Computed values

formula	symmetry	theory	remark	result
Ba2SnTe2S2	P2_1/m, No. 11	r2SCAN+SOC	The undoped crystal's own electrons and holes change the coefficient by 10 μV/K or more up to 10¹⁸ per cm³ at 900 K, and the second set's often at heavier doping and lower temperature too. Those values hang on the gap, and on giving electrons and holes the same relaxation time. r2SCAN usually makes a gap too narrow. HSE06 gives these bands a gap of 1.30 eV	undoped Seebeck coefficient with scattering by density of states (600 K) -322 μV/K; undoped Seebeck coefficient with scattering by density of states (900 K) -271 μV/K
Y2CrN4	P21/m	r2SCAN+SOC	-	undoped Seebeck coefficient with scattering by density of states (900 K) -166 μV/K